Crystal, Symmetry, Theory, Remark, Magnetic moment [μB per formula unit]
Ca₂RuZnO₆, No. 87, r2SCAN, another spin order may be lower, 2.0
Fe4Co3Pt, I4/mmm, r2SCAN, another spin order may be lower, 17.49
BaSrVO₄, No. 129, r2SCAN+U, -, 0.00
DyRuSiB, P212121, r2SCAN, 4f moments left out, 0.00
Li₄V₃OF₁₁, No. 1, r2SCAN+U, -, 0.00
VW₃Se₅Te₃, No. 156, PBEsol+SOC, another spin order may be lower, 0.87
La5Ir2, C2/c, r2SCAN, the magnetic order is undecided, 0.36
KH2PO2, C2/c, r2SCAN, -, 0.00